Simulation summary

We ran r2SCAN and r2SCAN+rVV10 on Ga₂MgTe₃Se in P1 and found that its static permittivity is 10.
When a neutral Zr monovacancy (V_Zr) (site 2 of 2) in Zr₄C₂SbS in P-6m2 (32-atom host supercell, chemical potentials taken from the elemental phases) is calculated with r2SCAN+SOC, the defect formation energy is 4.1 eV.
We ran r2SCAN on ZnAg₂Pd₃ in Cmmm and found that its volume is 15 Å³/atom.
We ran r2SCAN+rVV10 on P-4m2 InGaAs2(100) [zincblende (110)] on P63/mmc InGaO3(11-20) and found that its work of separation is 1.08 J/m², its shortest distance across is 2.12 Å and its interface dipole is 0.72 eV.
When V₂MoN in P4/nmm is calculated with r2SCAN, the lowest optical phonon at the zone centre (negative if imaginary) is 97.26 cm⁻¹.
We ran r2SCAN on Pt₈Ni₂Ti in C2/m and found that its plasma frequency is 3.08 eV, its rms Fermi velocity is 2.46 ×10⁵ m/s, its resistivity times mean free path is 14.3 ×10⁻¹⁶ Ω m², its lowest plasma frequency is 2.96 eV, its highest plasma frequency is 3.29 eV and its resistivity times mean free path along best axis is 11.8 ×10⁻¹⁶ Ω m².
When Fe₂YBaO₅ in Pmma is calculated with r2SCAN+U shifted to the HSE06 gap, the calculated onset above band gap is 0.40 eV, the onset of direct absorption at 10 per μm is 3.25 eV, the direct absorption at 589 nm is 0.13 per μm and the efficiency of an ideal solar cell 0.5 μm thick by direct absorption is 7.9 %.
When Al₂PtSr in R-3m is calculated with PET-OMat-S (machine-learned potential), the bulk modulus is 59 GPa.
We ran r2SCAN on PtTi₃O in I4/mcm and found that its interband ε2 (0.5 eV) is 62, its interband ε2 (0.75 eV) is 43, its interband ε2 (1 eV) is 34, its interband ε2 (1.25 eV) is 36, its interband ε2 (1.5 eV) is 29 and its interband ε2 (2 eV) is 16.
We ran r2SCAN+rVV10 shifted to the HSE06 gap on PaNa₃Se₄ in Cmmm and found that its refractive index at long wavelengths is 2.36, its electronic permittivity is 5.57, its refractive index at 589 nm is 2.60, its birefringence at long wavelengths is 0.264, its birefringence at 589 nm is 0.355 and its onset of direct absorption at 1 per μm is 2.48 eV.
When GaSc₆P₂S₃ in C2/m is calculated with r2SCAN, the interband ε2 (3 eV) is 7.1 and the interband ε2 (5 eV) is 7.1.
We ran r2SCAN on YPdSi2 in Cmcm and found that its field gradient Vzz (Y) is 3.69 ×10²¹ V/m², its field gradient's asymmetry (Y) is 0.07, its field gradient Vzz (Pd) is -2.69 ×10²¹ V/m², its field gradient's asymmetry (Pd) is 0.33, its quadrupole coupling size (Pd) is 42.9 MHz and its highest NQR line (Pd) is 12.6 MHz.
When Ti₂La₂O₇ pyrochlore is calculated with r2SCAN (remark: has imaginary modes; without LO-TO splitting), the top optical phonon is 716 cm-1.
When EuYCuSeS2 in Cmcm is calculated with r2SCAN shifted to the HSE06 gap, the refractive index at long wavelengths is 2.61, the electronic permittivity is 6.82, the refractive index at 589 nm is 2.46, the birefringence at long wavelengths is 0.151, the birefringence at 589 nm is 0.051 and the onset of direct absorption at 1 per μm is 1.51 eV.
When Nb7Au in P4/mmm (at 8 GPa) is calculated with r2SCAN, the calculated band gap is 0.0 eV.
When Y3ZnGa2 in P-3m1 is calculated with r2SCAN, the reflectance (450 nm) is 60 %, the reflectance (550 nm) is 58 %, the reflectance (633 nm) is 58 % and the reflectance (650 nm) is 59 %.
We ran the study of doping limits (r2SCAN+rVV10, against HSE06's band edges) on InTlS₂-III and found that its n-type doping limit below the conduction-band bottom is -0.52 eV and its p-type doping limit above the valence-band top is -0.35 eV.
When WF₅ in C2/c is calculated with r2SCAN+U+rVV10, the mean Bader charge (W) is 3.19 e and the mean Bader charge (F) is -0.64 e.
When Ba2ZnBi2 in Ibam is calculated with r2SCAN+rVV10, the field gradient Vzz (Ba) is 3.11 ×10²¹ V/m², the field gradient's asymmetry (Ba) is 0.96, the quadrupole coupling size (Ba) is 17.7 MHz, the highest NQR line (Ba) is 10.1 MHz, the field gradient Vzz (Zn) is 0.65 ×10²¹ V/m² and the field gradient's asymmetry (Zn) is 0.24.
When Zn₃NiY₁₀ in P6₃/mmc is calculated with r2SCAN, the field gradient Vzz (Ni) is 10.2 ×10²¹ V/m², the field gradient's asymmetry (Ni) is 0.00, the quadrupole coupling size (Ni) is 39.9 MHz, the highest NQR line (Ni) is 19.9 MHz, the field gradient Vzz (Zn) is 3.35 ×10²¹ V/m² and the field gradient's asymmetry (Zn) is 0.29.
We ran LDA on Al₃Ga₂N₃P₂ in R3m and found that its energy of formation is -0.8 eV/atom.
When gamma-ZnCl₂ (absolute temperature 300 K) is calculated with r2SCAN+rVV10, the median free path (heat carriers) is 9.8 nm, the median speed (heat carriers) is 2.1 km/s and the median lifetime (heat carriers) is 4.0 ps.
We ran SCAN on GaBAs₂ in P3m1 (under biaxial strain of +2.4% in the (0001) plane) and found that its energy relative to the unstrained cell is 13.71 meV/atom and its mean in-plane stress, positive in tension is 4.787 GPa.
When Ru₅WV₄ in P4/mmm is calculated with r2SCAN, the unscreened plasma energy of free electrons is 4.57 eV, the least unscreened plasma energy over polarisations is 2.95 eV, the lowest plasmon is 10.68 eV, the sunlight absorbed by an opaque piece is 36 %, the daylight through a 10 nm film is 11 % and the width of hyperbolic range is 0.00 eV.